rhombohedral NbInO$_2$ in #166, on the lattice of VInO2 / r2SCAN / lowest Γ-point phonon frequency excluding acoustic modes (imaginary reported as negative) -28.16 cm-1
rhombohedral CaMg$_2$WO$_6$ in #146 / r2SCAN / low-frequency dielectric constant 14.4
cubic ordered In$_{1.5}$Ga$_{0.5}$O$_3$ in #206, copper in an interstitial position / a hydrogen-like model (on r²SCAN's band mass) (remark: a hydrogen-like estimate) / donor level below the CBM (DD-RSH-CAM) 0.02 eV
orthorhombic TmAuAl in #62 / r2SCAN / bare conduction-electron plasma energy E$_p$ 3.74 eV / smallest eigenvalue of the unscreened plasma frequency tensor 2.89 eV / lowest plasmon energy ħω_pl 14.16 eV / quasi-static Q$_{LSPR}$ (−ε$_1$/ε$_2$) at 633 nm 0.04 / solar-weighted absorptance of an optically thick sample 42 % / visible light transmission (VLT) through a 10 nm film 29 %
hexagonal Tm$_2$NiAs$_2$ in #194, electrons / HSE06 / maximum PF/τ at 300 K 4.1 ×10¹⁰ W/(m K² s) / maximum PF/τ at 600 K 11 ×10¹⁰ W/(m K² s) / maximum PF/τ at 900 K 18 ×10¹⁰ W/(m K² s)
YRh3Cu2 in P6/mmm / r2SCAN / color coordinate L* 86 / a* -1 / CIELAB b* 5 / CIELAB chroma C* 5
monoclinic Sr$_3$Sn$_2$As$_4$ in #14 / r²SCAN+rVV10 / m*$_{DOS}$ (electrons) 1.0 m_0 / effective density of states at the conduction band edge at 300 K 2.6e+19 cm⁻³ / energy difference between the first and second conduction bands 0.00 eV / effective mass of holes 0.73 m_0 / m$_h$* (DOS) 0.78 m_0 / effective density of states at the valence band edge at 300 K 1.7e+19 cm⁻³
cubic TiC(100) grown on cubic Si(100) / r²SCAN+rVV10 / minimum atom–atom distance between film and substrate 1.86 Å / interface dipole potential 0.06 eV